Computed values

WHfS4 [No. 187]
functional: HSE06+D3(BJ)
atomic volume: 18.7 Å3/atom

Cu2MgSnSe4 [I-4], neutral Se vacancy, Se-rich
functional: r2SCAN meta-GGA
ΔEf: 2.08 eV

BaSrZrNbO6 [No. 216]
functional: DFT (PBEsol)
heat of formation: -3.13 eV per atom

GdErAg2S4 [No. 35]
functional: r2SCAN meta-GGA
Ag–S nearest-neighbor distance: 2.59 Å
Er–S nearest-neighbor distance: 2.73 Å
Gd–S nearest-neighbor distance: 2.78 Å

wurtzite GaN [P63mc], As on N's site next to Mg on Ga's site
functional: HSE06 hybrid DFT
remark: As_N–Mg_Ga(+3) has rearranged away from the named sites; As_N–Mg_Ga can rearrange into a lower defect
metastable (+3/+2) triple donor level above the valence band: 0.58 eV
metastable (+3/+2) triple donor level below the conduction band: 2.62 eV

P63/mcm Zr5Ge3(10-10) on P2/c YTaO4(001)
functional: r²SCAN+rVV10 with HSE06 band edges
remark: this method failed a lab check: a barrier's change between two metals on one substrate
n-SBH: 1.12 eV
p-SBH: 4.51 eV

HfVF6 [No. 12]
functional: HSE06 hybrid DFT
calculated electronic band gap: 4.00 eV

Ni19Ge12 [No. 5]
functional: r2SCAN meta-GGA
ħω_p: 2.89 eV
Fermi velocity vF (rms): 2.67 ×10⁵ m/s
resistivity–mean free path product (ρλ): 17.3 ×10⁻¹⁶ Ω m²
min. plasma freq.: 2.44 eV
max. plasma freq.: 3.13 eV
resistivity scaling figure of merit ρλ for the best axis: 15.6 ×10⁻¹⁶ Ω m²

InAl2P3 [Imm2]
functional: r2SCAN meta-GGA
incompressibility: 83 GPa

cubic Mo(100)/cubic BaTe(100) interface
functional: r²SCAN+rVV10 with HSE06 band edges
remark: this method failed a lab check: a barrier's change between two metals on one substrate
n-SBH: 0.33 eV
p-SBH: 1.71 eV

Ir2TiGe [No. 139]
functional: r2SCAN meta-GGA
interband ε2 at 3 eV: 30
interband ε2 at 5 eV: 10

Ta2CoB2 [No. 71]
functional: r2SCAN meta-GGA
average net Bader charge per Ta atom: 1.30 e
average net Bader charge per Co atom: -0.43 e
average net Bader charge per B atom: -1.09 e